formula & symmetry & functional & result \\
\hline
AgAuCl6 & C2/m & r²SCAN+rVV10 & effective mass of holes at 4° to the c-axis 0.63 mₑ; hole effective mass along the b axis 9.6 mₑ; hole effective mass at 4° from the normal to the bc plane 20 mₑ \\
VSb3(PO4)4 & Pm & r²SCAN+U & hole effective mass along the b axis 0.61 mₑ; hole effective mass at 3° from the normal to the bc plane 4.4 mₑ; effective mass of holes at 3° to the c-axis 16 mₑ \\
C6H13Cl2Fe2NO11 & Cc & r²SCAN+U+rVV10 & effective mass of holes at 2° to the c-axis 7.0 mₑ; hole effective mass along the b axis 39 mₑ \\
CsCdInBr6 & P312 & r²SCAN+rVV10 & hole effective mass m_h* in the (001) plane 3.0 mₑ \\
FrPb2F5 & I4/mmm & r²SCAN+rVV10 & hole effective mass m_h* in the (001) plane 0.62 mₑ \\
C6H4AgNO2 & P2_1/c & r²SCAN+rVV10 & hole effective mass at 11° from the normal to the bc plane 13 mₑ; hole effective mass along the b axis 37 mₑ \\
phosphorus pentachloride & C2/m & r²SCAN+rVV10 & hole effective mass along the b axis 6.3 mₑ; hole eff. mass (2° from [10−1]) 13 mₑ; m_h* (23° from c*) 30 mₑ \\
NaLi2YCl6 & R3 & DFT-r2SCAN & hole effective mass m_h* in the (001) plane 9.7 mₑ; effective mass of holes in the c direction 4.3 mₑ \\
Sb4(P2Se6)3 & P2_1/c & r²SCAN+rVV10 & hole effective mass along the b axis 1.4 mₑ; hole effective mass at 31° from the normal to the bc plane 2.1 mₑ; hole eff. mass (12° from [10−1]) 4.0 mₑ \\
phosphorus tribromide & Pnma & r²SCAN+rVV10 & hole effective mass along the b axis 1.6 mₑ; effective mass of holes in the c direction 1.8 mₑ; hole effective mass along a 2.6 mₑ \\
Fr3Cl2F & P-3m1 & r²SCAN+rVV10 & hole effective mass m_h* in the (001) plane 4.4 mₑ; effective mass of holes in the c direction 4.2 mₑ \\
Ag2NiTi2S6 & P-31m & DFT-r2SCAN & hole effective mass m_h* in the (001) plane 1.4 mₑ; effective mass of holes in the c direction 5.1 mₑ \\